Computed values

With r2SCAN, we obtain for monoclinic Ru2CuSr6O12 in C2/m (T/K = 300) a lattice thermal conductivity (a) of 2.0 W/(m K), a lattice thermal conductivity (b) of 2.7 W/(m K) and a lattice thermal conductivity (c) of 2.6 W/(m K).